Computed values

w-InN by SCAN -> volume of the unit cell 61.85 Å³, number of atoms in the cell 4, volume per atom 15.46 Å³
LaY2Se3 (P-3m1) by r2SCAN+rVV10 -> conventional cell volume (Z = 1) 150.3 Å³
Ca₁₂Al₁₄O₃₃ (I4̄, tetragonal) by GGA-PBE -> conventional cell volume (118 atoms) 1761 Å³
NaPbCoH6 (F-43m) by AM05 -> volume of the unit cell 370.3 Å³, number of atoms in the cell 36
La₆ZnInC₂ (P4/mmm, tetragonal) by SevenNet-0 (machine-learned potential) -> cell volume (Z = 1) 283.8 Å³, volume per atom 28.38 Å³
Y₃LuCo₄ (Cm, monoclinic) by r2SCAN meta-GGA -> unit cell volume (Z = 2) 314.8 Å³
OsOF₃ (Aem2, orthorhombic) by r2SCAN meta-GGA -> unit cell volume (Z = 4) 259.0 Å³
Ba₂PCl (R3̄m, rhombohedral) by DFT-LDA -> volume of the conventional unit cell (hexagonal axes) 393.3 Å³, number of formula units Z 3
Ti3Ni2Pt2Bi4 (C2) by SevenNet-0+D3(BJ) (machine-learned potential) -> cell volume V (Z = 2) 456.9 Å³, volume per atom 20.77 Å³
Hg2ZnTe3 (Immm) by GGA-PBEsol -> unit cell volume (12 atoms) 307.7 Å³, volume per atom 25.64 Å³
FePt₂Ni (Pmmm, orthorhombic) by EAM (force field) -> unit cell volume 50.87 Å³, number of formula units Z 1
TlAlPo₂ (I4/mcm, tetragonal) by GGA-PBEsol -> volume of the unit cell 504.9 Å³, number of atoms in the cell 16
wurtzite InAs (P63mc) by rSCAN -> unit cell volume 113.7 Å³, number of formula units Z 2
HfAs (R3m, rhombohedral) by r2SCAN+rVV10 -> volume of the conventional unit cell (hexagonal axes) 235.1 Å³, number of atoms in the cell 12
LiAuH₂ (R3̄m, rhombohedral) by GGA-PBEsol -> cell volume (hexagonal axes) 120.9 Å³, number of formula units Z 3, volume per atom 10.07 Å³
Cd₄Se₃S (Cm, monoclinic) by Stillinger-Weber (force field) -> cell volume 431.2 Å³, number of formula units Z 2
ordered Sn₀.₅Ge₀.₅Se (P4/mmm, tetragonal) by r2SCAN+rVV10 -> cell volume (4 atoms) 97.40 Å³
Mg₂PrFeIn₂ (P6̄2m, hexagonal) by GGA-PBE -> conventional cell volume (18 atoms) 405.9 Å³
Bi7AuGe8Te20 (Cm) by r2SCAN+rVV10 -> volume of the conventional unit cell 2231 Å³, number of formula units Z 2
Al4PAs2Sb (R3m) by PBEsol+D3(BJ)-ATM+SOC -> volume of the conventional unit cell (hexagonal axes) 554.5 Å³, number of formula units Z 3
SnO₂ (P3₁21, trigonal) by r2SCAN meta-GGA -> unit cell volume (Z = 3) 150.3 Å³, volume per atom 16.70 Å³
SrNdCuS₃ (Pnma, orthorhombic) by r2SCAN meta-GGA -> unit cell volume 552.5 Å³, number of atoms in the cell 24, volume per atom 23.02 Å³
Ti₃VAl₂N₂ (P3m1, trigonal) by r2SCAN meta-GGA -> unit cell volume (Z = 1) 101.3 Å³
Sr₄SeO₃ (Pm3̄m, cubic) by GGA-PBEsol -> cell volume 167.1 Å³, number of formula units Z 1